Computed values

r²SCAN predicts that Zn₅SrBa in Pnma has a DOS at the Fermi level of 0.41 per eV per atom.